Computed values

r2SCAN meta-GGA gives BrCIN2Sr2 [Cm] a cell volume V (Z = 2) of 361.1 Å³. r2SCAN+rVV10 gives ReTe2 [P-3m1] a cell volume V of 77.31 Å³, a number of atoms in the cell of 3 and a volume per atom of 25.77 Å³. PET-OMAD-S+D3(BJ) (machine-learned potential) gives CdMg2Se4Zn [Cm] a cell volume V of 397.1 Å³ and a number of atoms in the cell of 16. PET-OMAD-S (machine-learned potential) predicts that Chevrel-phase LiMo6Se8 has a cell volume V (hexagonal axes) of 882.0 Å³ and a number of formula units Z of 3. PW91 predicts that cubic SeZn has a cell volume V (8 atoms) of 188.5 Å³ and a volume per atom of 23.56 Å³. r2SCAN meta-GGA predicts that NdErB2N4 [R32] has a cell volume V (hexagonal axes) of 830.9 Å³, a number of atoms in the cell of 72 and a volume per atom of 11.54 Å³. r2SCAN+D3(BJ) gives S4TaTe4W3 [Pm] a cell volume V (12 atoms) of 266.8 Å³. N12 gives Cu3Y2Zr [P-3m1] a cell volume V of 115.8 Å³ and a number of atoms in the cell of 6. HSE06+D3 gives C2HCl5 [Pnma] a cell volume V (Z = 4) of 731.5 Å³. r2SCAN meta-GGA gives HfPdS2 [P21/m] a cell volume V (8 atoms) of 150.6 Å³. SevenNet-0 (machine-learned potential) predicts that B2 AgSc has a cell volume V of 40.90 Å³ and a number of atoms in the cell of 2. r2SCAN meta-GGA predicts that CaSe2 [Cmcm] has a cell volume V (Z = 4) of 320.0 Å³.